DFT results

Pt6Ni5Al (C2/m) by HSE06 (remark: doubtful: it includes the strain energy of another functional's geometry) -> formation energy -0.52 eV/atom
Cd5 Cl12 Ge1 (C2/m) by r2SCAN+rVV10 -> formation energy -1.33 eV/atom
Mn1 Pd9 V2 (P4/mmm) by LDA (remark: doubtful: it includes the strain energy of another functional's geometry) -> formation energy -0.18 eV/atom
Hf7 N10 Nb2 Rb1 (R-3m) by r2SCAN -> formation energy -1.62 eV/atom
Ba4SbP (Cmcm) by HSE06 -> formation energy -0.91 eV/atom
In4Ga2P3As3 (P3m1) by r2SCAN -> formation energy -0.38 eV/atom
Mn2SiO4 (Pnma) by r2SCAN+U -> formation energy -2.53 eV/atom [observed: formation enthalpy -1730.5 kJ/mol (298 K)]
Ag1 Pd3 Ta2 (P4mm) by r2SCAN -> formation energy -0.22 eV/atom
Ga34 Ge3 S35 (Cm) by HSE06+D3 -> formation energy -0.68 eV/atom
TaNbMnB4 (Imm2) by r2SCAN -> formation energy -0.70 eV/atom
Co2 Se4 Zn1 (Fd-3m) by r2SCAN+rVV10 -> formation energy -0.47 eV/atom
C2 Nb2 Zr1 (R3m) by r2SCAN -> formation energy -0.70 eV/atom
Cd1 Hg3 Pb1 Se5 (Imm2) by PBEsol -> formation energy -0.27 eV/atom
In1 Sn1 Y2 (P2₁/m) by r2SCAN -> formation energy -0.76 eV/atom
Mg1 O2 Zn1 (R-3m) by r2SCAN -> formation energy -2.25 eV/atom
Fr2AmF8 (I4/mmm) by r2SCAN -> formation energy -2.80 eV/atom